Crystal; Space group; Theory; Result
YPtAl; Pnma; r²SCAN; "volume of the conventional unit cell 235.2 Å³; number of formula units Z 4"
C40 CrSi2; -; r²SCAN; volume of the conventional unit cell (9 atoms) 104.2 Å³